## V8Al3B6 in Cmmm
r2SCAN results
conventional cell volume (34 atoms): 364.5 Å³

## Bi3SbSSeTe4 in #8
SevenNet-0+D3(BJ) (machine-learned potential) results
conventional cell volume: 620.3 Å³
number of formula units Z: 2